Computed values

AsP2O7 (P1, No. 1) by r²SCAN (remark: signs depend on the cell's orientation) => second-order NLO tensor element d22 0.75 pm/V, second-order NLO tensor element d14 0.68 pm/V, second-order NLO tensor element d33 0.55 pm/V, second-order NLO tensor element d32 -0.44 pm/V
TiSnO4 (I-4m2, No. 119) by r²SCAN (remark: signs depend on the cell's orientation) => second-order NLO tensor element d31 -9.08 pm/V
CdBeS2 (Pmc21, No. 26) by r²SCAN (remark: signs depend on the cell's orientation) => second-order NLO tensor element d33 12.2 pm/V, second-order NLO tensor element d32 -6.77 pm/V, second-order NLO tensor element d31 -1.39 pm/V
Cu6ZrWS8 (F-43m, No. 216) by r²SCAN (remark: signs depend on the cell's orientation) => second-order NLO tensor element d14 1.35 pm/V
BaSrMgSb2 (Cmc21, No. 36) by r²SCAN (remark: signs depend on the cell's orientation) => second-order NLO tensor element d33 -11.5 pm/V, second-order NLO tensor element d31 -7.60 pm/V, second-order NLO tensor element d32 6.98 pm/V
In2S3 (Imm2, No. 44) by r²SCAN (remark: signs depend on the cell's orientation) => second-order NLO tensor element d31 -25.8 pm/V, second-order NLO tensor element d32 20.6 pm/V, second-order NLO tensor element d33 -10.7 pm/V
Ga2Te2S (Imm2, No. 44) by r²SCAN (remark: signs depend on the cell's orientation) => second-order NLO tensor element d31 -60.5 pm/V, second-order NLO tensor element d32 57.7 pm/V, second-order NLO tensor element d33 -22.0 pm/V
ZnBeSe2 (P-4m2, No. 115) by r²SCAN (remark: signs depend on the cell's orientation) => second-order NLO tensor element d31 -9.47 pm/V
chalcopyrite CdSnP2 (I-42d) by r²SCAN (remark: signs depend on the cell's orientation) => second-order NLO tensor element d14 129 pm/V
TaSb3O8 (Pc) by r²SCAN (remark: signs depend on the cell's orientation) => second-order NLO tensor element d32 2.64 pm/V, second-order NLO tensor element d13 -1.62 pm/V, second-order NLO tensor element d33 -1.17 pm/V, second-order NLO tensor element d11 -1.06 pm/V, second-order NLO tensor element d12 -0.73 pm/V, second-order NLO tensor element d31 0.18 pm/V
PbSnTe2 (R3m, No. 160) by r²SCAN (remark: signs depend on the cell's orientation) => second-order NLO tensor element d33 756 pm/V, second-order NLO tensor element d31 102 pm/V, second-order NLO tensor element d22 -80.2 pm/V
Cd2ZnTe2Se (Cmc21) by r²SCAN (remark: signs depend on the cell's orientation) => second-order NLO tensor element d33 -47.3 pm/V, second-order NLO tensor element d31 20.8 pm/V, second-order NLO tensor element d32 19.8 pm/V
Pb9TiO11 (P4) by r²SCAN (remark: signs depend on the cell's orientation) => second-order NLO tensor element d33 2.80 pm/V, second-order NLO tensor element d31 1.71 pm/V
Cu3VTe3S (R3m, No. 160) by r²SCAN (remark: signs depend on the cell's orientation) => second-order NLO tensor element d22 34.0 pm/V, second-order NLO tensor element d33 14.1 pm/V, second-order NLO tensor element d31 5.61 pm/V
SrZnO2 (Pna21, No. 33) by r²SCAN (remark: signs depend on the cell's orientation) => second-order NLO tensor element d31 -1.85 pm/V, second-order NLO tensor element d32 -1.39 pm/V, second-order NLO tensor element d33 0.05 pm/V
BaSrZrSnO6 (F-43m, No. 216) by r²SCAN (remark: signs depend on the cell's orientation) => second-order NLO tensor element d14 0.08 pm/V
Ca4Ti4GeSi3O20 (P1, No. 1) by r²SCAN (remark: signs depend on the cell's orientation) => second-order NLO tensor element d14 0.27 pm/V, second-order NLO tensor element d31 0.22 pm/V, second-order NLO tensor element d13 -0.13 pm/V, second-order NLO tensor element d33 0.12 pm/V
BaBi2SnS6 (R3, No. 146) by r²SCAN (remark: signs depend on the cell's orientation) => second-order NLO tensor element d31 -50.9 pm/V, second-order NLO tensor element d33 -44.8 pm/V, second-order NLO tensor element d22 -25.3 pm/V, second-order NLO tensor element d11 3.28 pm/V
YNbPt2Sn2 (Pmn21, No. 31) by r²SCAN (remark: signs depend on the cell's orientation) => second-order NLO tensor element d32 -38.2 pm/V, second-order NLO tensor element d33 -33.0 pm/V, second-order NLO tensor element d31 21.8 pm/V
SnB4S7 (Pmn21, No. 31) by r²SCAN (remark: signs depend on the cell's orientation) => second-order NLO tensor element d33 -13.3 pm/V, second-order NLO tensor element d31 12.1 pm/V, second-order NLO tensor element d32 6.38 pm/V
Na4Al3Ge3O12Br sodalite by r²SCAN (remark: signs depend on the cell's orientation) => second-order NLO tensor element d14 0.70 pm/V
ullmannite-type BiIrSe by r²SCAN (remark: signs depend on the cell's orientation) => second-order NLO tensor element d14 -94.9 pm/V
BiTeCl (P63mc) by r²SCAN (remark: signs depend on the cell's orientation) => second-order NLO tensor element d33 23.7 pm/V, second-order NLO tensor element d31 1.05 pm/V
Ca3P4 (Fdd2, No. 43) by r²SCAN (remark: signs depend on the cell's orientation) => second-order NLO tensor element d32 -30.5 pm/V, second-order NLO tensor element d31 15.7 pm/V, second-order NLO tensor element d33 1.95 pm/V
TlH2PO3 (Pna21, No. 33) by r²SCAN (remark: signs depend on the cell's orientation) => second-order NLO tensor element d32 1.05 pm/V, second-order NLO tensor element d31 0.67 pm/V, second-order NLO tensor element d33 0.44 pm/V
ordered W0.25Mo0.75Se2 (P-6m2, No. 187) by r²SCAN (remark: signs depend on the cell's orientation) => second-order NLO tensor element d22 -6.00 pm/V
As2O3 (P21, No. 4) by r²SCAN (remark: signs depend on the cell's orientation) => second-order NLO tensor element d22 -0.81 pm/V, second-order NLO tensor element d14 -0.30 pm/V, second-order NLO tensor element d23 0.13 pm/V, second-order NLO tensor element d16 -0.08 pm/V
CsMoO2(NO3)3 (C2, No. 5) by r²SCAN (remark: signs depend on the cell's orientation) => second-order NLO tensor element d16 1.26 pm/V, second-order NLO tensor element d22 0.82 pm/V, second-order NLO tensor element d23 0.52 pm/V, second-order NLO tensor element d14 0.04 pm/V
ordered Sn0.25Ge0.5Si0.25 (I-42d, No. 122) by r²SCAN (remark: signs depend on the cell's orientation) => second-order NLO tensor element d14 38.0 pm/V
Na3Ca3AlP4 (P63mc, No. 186) by r²SCAN (remark: signs depend on the cell's orientation) => second-order NLO tensor element d33 21.9 pm/V, second-order NLO tensor element d31 -11.4 pm/V